{"compound": "Cu3Na3P2S8", "space_group": "P1, triclinic", "method": "r²SCAN", "cell volume V (16 atoms) [Å³]": 322.2}
{"compound": "CrBaSe2", "space_group": "Pnma, orthorhombic", "method": "GGA-PBE", "unit cell volume [Å³]": 461.9, "number of formula units Z": 4}
{"compound": "Ba4TeSe3", "space_group": "Im-3m", "method": "HSE", "unit cell volume [Å³]": 526.9, "number of formula units Z": 2, "volume per atom [Å³]": 32.93}
{"compound": "GeIrSe", "space_group": "P21/c, monoclinic", "method": "r²SCAN", "unit cell volume [Å³]": 216.1, "number of formula units Z": 4}